First-principles data

K6CoF8 (R-3m)
functional: r2SCAN+U
number of electrons in occupied 3p states per K atom: 6.0
centre of gravity of the occupied K 3p states with respect to the top of the valence band: -12.06 eV
number of electrons in occupied 3d states per Co atom: 7.1
centre of gravity of the occupied Co 3d states with respect to the top of the valence band: -2.10 eV
number of electrons in occupied 2p states per F atom: 5.8
centre of gravity of the occupied F 2p states with respect to the top of the valence band: -3.00 eV

P63cm GdInO3(10-10) on P212121 KAs(001)
functional: r2SCAN+rVV10 with HSE06 band edges
remark: 4f levels left out
hole barrier from GdInO3 into KAs: -2.42 eV
electron barrier from KAs into GdInO3: -0.23 eV

BaPtAl2 (No. 63)
functional: DFT (PBEsol)
lowest zone-centre optic mode frequency (negative when imaginary): 56.77 cm^-1

Ba2TiSe4 (No. 139)
functional: r2SCAN+rVV10
remark: has imaginary modes
most imaginary phonon frequency: -57 cm^-1